Calculated properties

PrIr4B4 (P42/n) by r2SCAN -> interband ε2 (3 eV) 14, interband ε2 (5 eV) 10
BiIn$_{2}$Se$_{4}$ (Imma, no. 74) by r2SCAN+rVV10 -> interband ε2 (3 eV) 11, interband ε2 (5 eV) 8.9
calcium dodecaboride (Fm$\bar{3}$m, no. 225) by r2SCAN -> interband ε2 (3 eV) 10, interband ε2 (5 eV) 6.9
MgZrCoRh (P4mm, no. 99) by r2SCAN -> interband ε2 (3 eV) 13, interband ε2 (5 eV) 11